DFT results

DFT (r2SCAN) run on orthorhombic NbReB (space group Pmma, #51) finished: cell volume per atom = 12.5 Å3/atom
DFT (r2SCAN) run on zinc-blende ZnTe finished: crystal density = 5.60 g cm⁻³, energy above the lowest-energy combination of other phases = -403 meV/atom, cohesive energy of the solid = 2.43 eV per atom [measured: density = 5.65 g/cm³ (zincblende, 300 K), cohesive energy = 2.28 eV per atom]